First-principles data

r2SCAN+rVV10 predicts that PtSeTe (P3m1) has a unit-cell volume (Z = 1) of 68.11 Å³.

MACE-MPA-0 (machine-learned potential) predicts that L10 NbIr has a unit-cell volume (2 atoms) of 32.44 Å³.